DFT results

Zr8AgAuIn2 (C2/m, #12) by r2SCAN → shortest bond length from Zr to its first coordination sphere 3.067 Å, longest Zr–neighbour distance in the first coordination sphere 3.191 Å